Simulation summary

Calculations on the (11$\bar{2}$0) ordered Cd$_{0.8}$Zn$_{0.2}$Se surface [No. 160] (outermost layer Cd$_4$ZnSe$_5$, subsurface Cd$_4$ZnSe$_5$) with r2SCAN+rVV10 yield an outer atoms move out from slab middle (Zn) of -0.81 Å.

Calculations on amorphous As50Sn10Sb7Te33 with r2SCAN+rVV10 (remark: a learned potential made the glass) yield a harmonic heat capacity (100 K) of 0.191 J/(g K), a harmonic heat capacity (150 K) of 0.219 J/(g K), a harmonic heat capacity (200 K) of 0.231 J/(g K), a harmonic heat capacity (250 K) of 0.237 J/(g K), a harmonic heat capacity (300 K) of 0.241 J/(g K) and a harmonic heat capacity (400 K) of 0.245 J/(g K).

With r2SCAN+rVV10, we obtain for ZrS$_2$(0001) deposited on AgAlS$_2$(110) a work of separation of 0.224 J/m², a shortest distance across of 2.40 Å and an interface dipole of -0.289 eV.

Calculations on F-43m CdS(111)A on R-3c Al2O3(0001) with r2SCAN+rVV10 yield a work of separation of 1.08 J/m², a shortest distance across of 2.33 Å and an interface dipole of -0.401 eV.

With r2SCAN+rVV10, we obtain for FrFe$_2$Te$_3$ [No. 63] a volume of 33.5 Å³ per atom.

Calculations on Mg3Cd2HgTe6 [Cm] (+3% uniaxial strain along [100]) with PBEsol yield a calculated smallest direct gap of 0.898 eV.

Calculations on the (100) Ho$_3$GaO$_6$ surface [No. 36] (outermost layer half a plane of O, subsurface Ho, half a plane of O and HoGaO$_2$) with r2SCAN yield an outer atoms move out from slab middle (O) of -0.83 Å.

With r2SCAN, we obtain for Cu$_2$CdSnS$_2$Se$_2$ [No. 1] (P1 order with 67% unlike pairs) a calculated band gap of 0.15 eV.

With SevenNet-0+D3(BJ) (machine-learned potential), we obtain for Bi$_3$SbS$_4$Br$_4$ [No. 1] (+2.4% biaxial strain in the (100) plane, other dimensions held) (remark: without LO-TO splitting) a highest zone-center phonon of 292 cm⁻¹.

With r2SCAN+rVV10, we obtain for FrAgZrSe3 [Cmcm] an energy above hull of 12 meV/atom, a density of 6.43 g/cm³ and a formation energy with spin-orbit coupling of -1.235 eV/atom.

Calculations on In$_2$S$_5$ [No. 9] with r2SCAN+rVV10 yield a bulk modulus of 30 GPa.

Calculations on Mn2Ti3GeO12 [Cmm2] with r2SCAN+U yield a formation energy of -2.56 eV per atom.

With r2SCAN, we obtain for CoPd$_3$ [No. 166] a colour CIELAB (L*) of 86, a colour CIELAB (a*) of -1, a colour CIELAB (b*) of 4 and a colour CIELAB (C*) of 4.

With r2SCAN+U, we obtain for Ba$_2$CeNbO$_6$ (barium cerium niobate) [No. 87] an electron effective mass of 0.86 electron masses.

With r2SCAN, we obtain for VZn [No. 123] a volume of 13.9 Å³ per atom.

With r2SCAN, we obtain for Pt$_2$Al [No. 62] (at 300 K) a frequency below which heat is carried (50%) of 50 cm-1 and a frequency below which heat is carried (90%) of 122 cm-1.

Calculations on SiO$_2$(100) [P4$_1$2$_1$2] deposited on PtAs$_2$(110) with r2SCAN+rVV10 yield a shortest distance across of 1.78 Å.

With rSCAN, we obtain for TaNiGa [No. 189] a density of states within about 0.2 eV of the Fermi level of 0.424 states/eV per atom.

With r2SCAN, we obtain for MgCO$_3$ (magnesium carbonate) [No. 150] a highest phonon frequency of 1603 cm-1, a highest longitudinal phonon frequency at gamma of 1603 cm-1, a mean phonon frequency of 595 cm-1, a Debye temperature of the mean phonon frequency of 1141 K, a widest phonon gap of 319 cm-1 and a zero point energy of 110.6 meV/atom. Measurements on MgCO3 (R-3c) find a Debye temperature of 746.8 K (single crystal, 298 K, from elastic constants, Hill average from single-crystal elastic constants, ultrasonic pulse).

With r2SCAN + spin-orbit coupling, we obtain for p-type transport in Ba$_3$SrNb$_2$O$_9$ [No. 164] a Seebeck coefficient at 900 K (doping 1e+18 per cm³) of 866 μV/K, a Seebeck coefficient at 900 K (doping 1e+19 per cm³) of 667 μV/K, a Seebeck coefficient at 900 K (doping 1e+20 per cm³) of 469 μV/K and a Seebeck coefficient at 900 K (doping 1e+21 per cm³) of 271 μV/K.

Calculations on Ba$_2$WO$_3$F$_4$ [No. 9] (at 300 K) with r2SCAN yield a frequency below which heat is carried (50%) of 41 cm-1 and a frequency below which heat is carried (90%) of 402 cm-1.

With r2SCAN+rVV10, we obtain for Hf$_{0.54}$Ta$_{0.46}$O$_{2.23}$ glass (remark: a learned potential made the glass) a mean Born charge (Hf) of 5.21 e, a mean Born charge (O) of -2.49 e and a mean Born charge (Ta) of 5.92 e.

With r2SCAN, we obtain for zirconium tin carbide MAX phase [No. 194] a highest phonon frequency of 565 cm-1, a mean phonon frequency of 256 cm-1, a Debye temperature of the mean phonon frequency of 490 K, a widest phonon gap of 237 cm-1, a zero point energy of 47.5 meV/atom and an isochoric specific heat at 298 K of 0.273 J/(g K).

Calculations on Tl$_2$BaTe$_2$ [No. 166] with HSE06+D3 yield a calculated least direct gap of 2.10 eV, a calculated band gap with spin-orbit coupling of 1.44 eV, a density of 7.30 g/cm³ and an energy above competing phases of 8 meV/atom.

With r2SCAN+rVV10, we obtain for CsPaSb$_2$ [No. 166] a mean Bader charge (Cs) of 0.72 e, a mean Bader charge (Pa) of 1.68 e and a mean Bader charge (Sb) of -1.20 e.

With r2SCAN, we obtain for YPdSn3 [I4mm] a density of 7.27 g/cm³.

Calculations on ordered Zr$_3$In$_{0.75}$Al$_{0.25}$ [No. 123] with r2SCAN yield an interband ε2 (0.5 eV) of 68, an interband ε2 (0.75 eV) of 66, an interband ε2 (1 eV) of 50, an interband ε2 (1.25 eV) of 39, an interband ε2 (1.5 eV) of 29 and an interband ε2 (2 eV) of 22.

Calculations on TaN(10$\bar{1}$0) [P$\bar{6}$m2] deposited on Ag(100) with r2SCAN+rVV10 yield a work of separation of 1.74 J/m², a shortest distance across of 2.29 Å and a contact potential of 1.19 eV.

With r2SCAN+rVV10 with HSE06 band edges, we obtain for monolayer LaOBr stacked on monolayer WTeS (remark: this method failed a lab check: barrier for holes) a hole barrier from the lower sheet into the upper of 1.88 eV.

With r2SCAN+D3(BJ), we obtain for C$_{14}$H$_{14}$N$_4$O$_6$ [No. 2] a lowest optical phonon at the zone centre (negative if imaginary) of 47.06 cm⁻¹.

Calculations on Zr4Bi3 [I-43d] with r2SCAN (remark: metallic, and in good metals electrons carry most of the heat) yield a bulk over shear modulus of 1.87, a longitudinal sound speed of 4.18 km/s, a transverse sound speed of 2.33 km/s, a mean sound speed of 2.60 km/s, a Debye temperature of 266 K and a minimum lattice thermal conductivity of 0.58 W/(m K).

Calculations on ScInGaAl3P6 [P3] with r2SCAN+D3(BJ)-ATM yield a static dielectric constant of 10.9.